Simulation summary

BaSrNi2O4 in C2/m, monoclinic by r²SCAN -> magnetic moment 0.00 μB per formula unit
RhIr4 in I4/m, tetragonal by r²SCAN+rVV10 -> net moment 0.00 μB per formula unit
KNaPO3F in P2_1/m, monoclinic by r²SCAN -> net magnetic moment 0.00 μB/formula unit
BeTi3N4 in R3m, rhombohedral by r²SCAN+rVV10 -> magnetic moment per formula unit 0.00 μB
Nb7Co in Im-3m, cubic by PBEsol -> total magnetic moment per formula unit 0.25 μB
VSnS4 in P3m1, trigonal by r²SCAN+rVV10 (remark: another spin order may be lower) -> magnetic moment per formula unit 1.00 μB
shandite Ni3Sn2S2 by r²SCAN -> total spin moment 0.00 μB per formula unit
CsAlTh2Ti2O10 in P2_1/c, monoclinic by r²SCAN -> net moment 0.00 μB per formula unit
Ti2VO5 in Cmcm, orthorhombic by HSE06 -> total magnetic moment 3.00 μB/formula unit
MnPd8Al2 in C2/m by r²SCAN -> magnetic moment 0.00 μB per formula unit
Ac2PaPuN6 in P2_1/c, monoclinic by r²SCAN -> total magnetic moment 0.00 μB per formula unit
CaRhBi in Pnma, orthorhombic by PBEsol -> magnetic moment 0.00 μB/formula unit
Ca3GeSe3S in P2_1, monoclinic by r²SCAN+rVV10 -> net magnetic moment per formula unit 0.00 μB
CsTiTa2W8Si22N44 in Pm, monoclinic by r²SCAN -> net moment per formula unit 0.00 μB
AlO(OH) (aluminium oxide hydroxide) in Cmc2_1, orthorhombic by PBE0 -> total magnetic moment per formula unit 0.00 μB
Mg3MoN3 in Cmcm by r²SCAN -> total spin moment per formula unit 0.00 μB